When Mg2Ca2As2O in #139 is calculated with r²SCAN+rVV10, the calculated density is 3.72 g cm⁻³, the signed distance to the hull of all other phases (positive above) is 6 meV atom⁻¹ and the cohesive energy of the solid is 4.20 eV/atom.

We ran r²SCAN+U on Y2Mo2O5 in P42/m and found that its calculated density is 6.16 g cm⁻³ and its signed distance to the hull of all other phases (positive above) is 243 meV atom⁻¹.

When Ni2BaGeP in #129 is calculated with r2SCAN meta-GGA, the calculated density is 6.14 g cm⁻³, the signed distance to the hull of all other phases (positive above) is 50 meV atom⁻¹, the cohesive energy of the solid is 4.39 eV/atom and the density of states at the Fermi energy is 0.67 per eV per atom.

When AlNi2Ta3C in #227 is calculated with r2SCAN meta-GGA, the calculated density is 12.37 g cm⁻³, the signed distance to the hull of all other phases (positive above) is 25 meV atom⁻¹, the cohesive energy of the solid is 6.89 eV/atom and the density of states at the Fermi energy is 0.49 per eV per atom.

When MgB2C4 in #63 is calculated with r2SCAN meta-GGA, the calculated density is 3.27 g cm⁻³, the signed distance to the hull of all other phases (positive above) is 496 meV atom⁻¹ and the cohesive energy of the solid is 6.03 eV/atom.

When cubic perovskite SrSiO3 is calculated with r2SCAN meta-GGA, the calculated density is 5.59 g cm⁻³ and the signed distance to the hull of all other phases (positive above) is 287 meV atom⁻¹. In experiments on SrSiO3 (monoclinic, C2/c), the density is 3.65 g/cm³.

We ran r2SCAN meta-GGA on HgF2 in #119 and found that its calculated density is 8.70 g cm⁻³, its signed distance to the hull of all other phases (positive above) is 179 meV atom⁻¹ and its cohesive energy of the solid is 2.17 eV/atom. In the lab, HgF2 (Fm-3m) shows a cohesive energy of 2.25 eV per atom (heats of formation).

We ran r2SCAN meta-GGA on PtNiCo4 in #174 and found that its calculated density is 11.75 g cm⁻³, its signed distance to the hull of all other phases (positive above) is 32 meV atom⁻¹, its cohesive energy of the solid is 4.92 eV/atom and its density of states at the Fermi energy is 0.65 per eV per atom.

We ran r2SCAN meta-GGA on ThAsN in #139 and found that its calculated density is 8.42 g cm⁻³, its signed distance to the hull of all other phases (positive above) is 38 meV atom⁻¹, its cohesive energy of the solid is 6.04 eV/atom and its density of states at the Fermi energy is 0.24 per eV per atom.

When Ni6MnGeTe in #63 is calculated with r²SCAN+rVV10, the calculated density is 8.51 g cm⁻³, the signed distance to the hull of all other phases (positive above) is 93 meV atom⁻¹, the cohesive energy of the solid is 4.55 eV/atom and the density of states at the Fermi energy is 0.59 per eV per atom.

When RuBiSr2O6 in #12 is calculated with r2SCAN meta-GGA, the calculated density is 6.75 g cm⁻³, the signed distance to the hull of all other phases (positive above) is 35 meV atom⁻¹ and the cohesive energy of the solid is 4.95 eV/atom.

We ran r2SCAN meta-GGA on NbZrP in #62 and found that its calculated density is 6.97 g cm⁻³, its signed distance to the hull of all other phases (positive above) is -107 meV atom⁻¹, its cohesive energy of the solid is 6.37 eV/atom and its density of states at the Fermi energy is 0.44 per eV per atom.

We ran r²SCAN+rVV10 on ZrSc2Se4S in #12 and found that its calculated density is 4.56 g cm⁻³, its signed distance to the hull of all other phases (positive above) is 38 meV atom⁻¹ and its cohesive energy of the solid is 5.37 eV/atom.

We ran r²SCAN+U on cubic perovskite FeBaO3 and found that its calculated density is 6.44 g cm⁻³ and its density of states at the Fermi energy is 0.171 per eV per atom. In the lab, FeBaO3 (perovskite type) shows a density of 6.303 g/cm³ (X-ray cell volume).

We ran r2SCAN meta-GGA on ZnMg2Cl6 in #8 and found that its calculated density is 2.65 g cm⁻³, its signed distance to the hull of all other phases (positive above) is 50 meV atom⁻¹ and its cohesive energy of the solid is 3.26 eV/atom.

We ran r2SCAN meta-GGA on ScLiS2 in #65 and found that its calculated density is 2.72 g cm⁻³, its signed distance to the hull of all other phases (positive above) is 52 meV atom⁻¹ and its cohesive energy of the solid is 4.85 eV/atom.

When YCl2 in #139 is calculated with DFT (PBE), the calculated density is 3.28 g cm⁻³, the signed distance to the hull of all other phases (positive above) is 149 meV atom⁻¹, the cohesive energy of the solid is 4.31 eV/atom and the density of states at the Fermi energy is 0.26 per eV per atom.

When thiospinel Sc2MnS4 is calculated with DFT (PBE), the calculated density is 3.04 g cm⁻³, the signed distance to the hull of all other phases (positive above) is 1 meV atom⁻¹ and the cohesive energy of the solid is 5.04 eV/atom. Experimentally, Sc2MnS4 (Fd-3m) has a density of 3.03 g/cm³ (spinel).

When Sn2GeBr5 in #164 is calculated with r²SCAN+rVV10, the calculated density is 4.49 g cm⁻³, the cohesive energy of the solid is 2.98 eV/atom and the density of states at the Fermi energy is 0.003 per eV per atom.

When AuCuRb2Se2 in #10 is calculated with r2SCAN meta-GGA, the calculated density is 5.27 g cm⁻³ and the cohesive energy of the solid is 3.15 eV/atom.

We ran r²SCAN+U+rVV10 on TiCo2I7 in #12 and found that its calculated density is 5.25 g cm⁻³ and its signed distance to the hull of all other phases (positive above) is 6 meV atom⁻¹.

When ordered Mg0.6Zn0.4O in #139 is calculated with r2SCAN meta-GGA, the calculated density is 4.97 g cm⁻³, the signed distance to the hull of all other phases (positive above) is 38 meV atom⁻¹ and the cohesive energy of the solid is 4.63 eV/atom.

We ran r²SCAN+rVV10 on CsBrCl2 in R-3m and found that its calculated density is 3.70 g cm⁻³, its signed distance to the hull of all other phases (positive above) is -59 meV atom⁻¹ and its cohesive energy of the solid is 2.56 eV/atom.

We ran r2SCAN meta-GGA on AgCuK2C4 in #136 and found that its calculated density is 2.63 g cm⁻³, its signed distance to the hull of all other phases (positive above) is 321 meV atom⁻¹ and its cohesive energy of the solid is 4.57 eV/atom.

We ran r2SCAN meta-GGA on Ba7NbSi2N9 in P21/m and found that its calculated density is 5.67 g cm⁻³, its signed distance to the hull of all other phases (positive above) is 45 meV atom⁻¹ and its cohesive energy of the solid is 4.95 eV/atom.

When Fe3TiO6 in Cm is calculated with r²SCAN+U, the calculated density is 4.86 g cm⁻³ and the signed distance to the hull of all other phases (positive above) is 60 meV atom⁻¹.

We ran r²SCAN+U on OsULiO6 in #163 and found that its calculated density is 8.52 g cm⁻³.

When Mn5PdSn2 in P4/mmm is calculated with r2SCAN meta-GGA, the calculated density is 7.67 g cm⁻³, the signed distance to the hull of all other phases (positive above) is -1 meV atom⁻¹, the cohesive energy of the solid is 3.53 eV/atom and the density of states at the Fermi energy is 0.38 per eV per atom.

When α-ZrSi is calculated with r2SCAN meta-GGA, the calculated density is 5.61 g cm⁻³, the signed distance to the hull of all other phases (positive above) is -102 meV atom⁻¹, the cohesive energy of the solid is 6.16 eV/atom and the density of states at the Fermi energy is 0.22 per eV per atom. Measurements on it find a density of 5.69 g/cm³ (B27, calculated from X-ray cell).

When CuSi2O5 in Imm2 is calculated with r²SCAN+D4, the calculated density is 2.89 g cm⁻³.

When KInCl2 in Cmcm is calculated with r²SCAN+rVV10, the calculated density is 3.18 g cm⁻³, the signed distance to the hull of all other phases (positive above) is 62 meV atom⁻¹ and the cohesive energy of the solid is 3.17 eV/atom.

When CuSr2TeO6 in #87 is calculated with r²SCAN+rVV10, the calculated density is 6.19 g cm⁻³, the signed distance to the hull of all other phases (positive above) is -18 meV atom⁻¹ and the cohesive energy of the solid is 4.86 eV/atom.